At the DFT (r2SCAN) level, ZrCuGe (space group Pnma) shows a unscreened plasma energy of free electrons of 3.14 eV, a least unscreened plasma energy over polarisations of 2.69 eV, a lowest plasmon of 17.35 eV, a sunlight absorbed by an opaque piece of 49 %, a daylight through a 10 nm film of 24 % and a width of hyperbolic range of 0.00 eV.

According to DFT (r2SCAN), Y₂Rh₂Ag (space group P4/mbm, #127) has a unscreened plasma energy of free electrons of 3.61 eV, a least unscreened plasma energy over polarisations of 3.44 eV, a lowest plasmon of 11.63 eV, a sunlight absorbed by an opaque piece of 42 %, a daylight through a 10 nm film of 19 % and a width of hyperbolic range of 0.00 eV.

At the DFT (r2SCAN) level, Ag₄Zn₂Al (space group Cmmm, #65) shows a unscreened plasma energy of free electrons of 6.82 eV, a least unscreened plasma energy over polarisations of 6.32 eV, a lowest plasmon of 9.42 eV, a plasmonic quality −ε1/ε2 at 633 nm of 0.64, a sunlight absorbed by an opaque piece of 25 % and a daylight through a 10 nm film of 25 %.

According to DFT (r2SCAN), Sc₂RhIr (space group Fm3̄m, #225) has a unscreened plasma energy of free electrons of 3.85 eV, a lowest plasmon of 11.25 eV, a plasmonic quality −ε1/ε2 at 633 nm of 0.83, a sunlight absorbed by an opaque piece of 38 %, a daylight through a 10 nm film of 46 % and a mean interband ε2 from 800 to 2500 nm of 60.